| Crystal | Symmetry | Case | Functional | Result |
|---|---|---|---|---|
| Rb6I2Br3 | C2/m | - | r2SCAN+rVV10 | enthalpy of formation -1.67 eV per atom |
| Sr2NiGe | R3m | - | r2SCAN+rVV10 | minimum Ni–Ge interatomic distance 2.42 Å; minimum Sr–Ge interatomic distance 3.17 Å; minimum Sr–Ni interatomic distance 3.17 Å |
| BaAg2MnV2O8 | P-3 | (10-10) slab, O (out of AgVO2) termination above AgVO (out of AgVO2) and O, from the bulk band edges | HSE06 | E_vac − E_CBM 3.44 eV |
| orthorhombic SiP2 | Pnma | (001) slab, P termination above 2 P, from the bulk band edges | HSE06 | valence band maximum below the vacuum level 6.05 eV |